{"formula": "SbO2", "sg": "P42/mnm", "xc": "r²SCAN", "cell volume V [Å³]": 80.92, "number of atoms in the cell": 6}